Computed values

orthorhombic ScNiGa2 intermetallic (Cmcm, orthorhombic) by DFT-r2SCAN → closest Ni–Ga contact distance 2.43 Å, closest Sc–Ni contact distance 2.68 Å
tetragonal VFe4Pt5 intermetallic (P4/mmm, tetragonal) by DFT-r2SCAN → closest Fe–Pt contact distance 2.68 Å, closest V–Pt contact distance 2.68 Å
rhombohedral Na3(CO3)F (R-3c, rhombohedral) by DFT-r2SCAN → closest C–O contact distance 1.29 Å, closest Na–F contact distance 2.30 Å
TaHSe2 (R3m) by r2SCAN+rVV10 → closest Ta–H contact distance 1.98 Å, closest H–Se contact distance 2.63 Å, closest Ta–Se contact distance 2.63 Å
monoclinic Sr3Ca5Mn7FeO24 (Cm, monoclinic) by r2SCAN+U → closest Mn–O contact distance 1.87 Å, closest Fe–O contact distance 1.89 Å, closest Ca–O contact distance 2.34 Å, closest Sr–O contact distance 2.44 Å
hexagonal Sc3(SeO3)4F (P63, hexagonal) by DFT-r2SCAN → closest Se–O contact distance 1.68 Å, closest Sc–O contact distance 2.07 Å, closest Sc–F contact distance 2.23 Å
tetragonal CrPd8 intermetallic (I4/mmm, tetragonal) by DFT-r2SCAN → dNN(Pd–Pd) 2.72 Å, closest Cr–Pd contact distance 2.73 Å
tetragonal ErAgS2 (erbium silver sulfide) (I41md, tetragonal) by DFT-r2SCAN → closest Er–S contact distance 2.69 Å, closest Ag–S contact distance 2.70 Å
orthorhombic Hf3Zr5N2 (hafnium zirconium nitride) (Ibam, orthorhombic) by DFT-r2SCAN → closest Hf–N contact distance 2.20 Å, closest Zr–N contact distance 2.26 Å, dNN(Zr–Zr) 3.14 Å
Sr2PuBr6 (C2/m) by r2SCAN+rVV10 → closest Pu–Br contact distance 3.01 Å, closest Sr–Br contact distance 3.04 Å
orthorhombic Y4PtGa3 intermetallic (Pmm2, orthorhombic) by DFT-r2SCAN → dNN(Ga–Ga) 2.61 Å, closest Pt–Ga contact distance 2.72 Å, closest Y–Pt contact distance 2.97 Å, closest Y–Ga contact distance 2.99 Å
monoclinic La4GeAsTe2 (P2/m, monoclinic) by r2SCAN+rVV10 → closest La–Ge contact distance 3.05 Å, closest La–As contact distance 3.07 Å, closest La–Te contact distance 3.27 Å
RhTaO4 (Cmmm) by DFT-r2SCAN → closest Ta–O contact distance 1.96 Å, closest Rh–O contact distance 2.02 Å
Zr2OsPtSb2 (I-42d) by DFT-r2SCAN → closest Os–Sb contact distance 2.72 Å, closest Zr–Os contact distance 2.75 Å, closest Zr–Pt contact distance 2.76 Å
tetragonal Sr5Sn3F (strontium tin fluoride) (I4/mcm, tetragonal) by DFT-r2SCAN → closest Sr–F contact distance 2.51 Å, dNN(Sn–Sn) 2.93 Å, closest Sr–Sn contact distance 3.42 Å
monoclinic Cs2Hg2PtBr8 (cesium mercury platinum bromide) (C2/m, monoclinic) by r2SCAN+rVV10 → closest Pt–Br contact distance 2.45 Å, closest Hg–Br contact distance 2.48 Å, closest Cs–Br contact distance 3.58 Å
monoclinic KNdGeS4 (P21, monoclinic) by r2SCAN+rVV10 → closest Ge–S contact distance 2.18 Å, closest Nd–S contact distance 2.87 Å, closest K–S contact distance 3.19 Å
tetragonal CuAg2 intermetallic (I4/mmm, tetragonal) by DFT-r2SCAN → dNN(Cu–Cu) 2.46 Å, closest Cu–Ag contact distance 2.69 Å, dNN(Ag–Ag) 2.89 Å
ZrGa (Cmcm) by DFT-r2SCAN → dNN(Ga–Ga) 2.53 Å, closest Zr–Ga contact distance 2.82 Å
monoclinic Ni7Sb3 (nickel antimonide) (C2/m, monoclinic) by DFT-r2SCAN → closest Ni–Sb contact distance 2.52 Å, dNN(Ni–Ni) 2.58 Å
hexagonal CePdGe (cerium palladium germanide) (P63/mmc, hexagonal) by DFT-r2SCAN → closest Pd–Ge contact distance 2.52 Å, closest Ce–Pd contact distance 3.20 Å
monoclinic Cd2BrCl3 (Pm, monoclinic) by r2SCAN+rVV10 → closest Cd–Cl contact distance 2.64 Å, closest Cd–Br contact distance 2.75 Å
cubic beryllium (Be) (Im-3m, cubic) by DFT-r2SCAN → dNN(Be–Be) 2.17 Å
orthorhombic RaPdCl5 (radium palladium chloride) (Immm, orthorhombic) by r2SCAN+rVV10 → closest Pd–Cl contact distance 2.32 Å, closest Ra–Cl contact distance 3.34 Å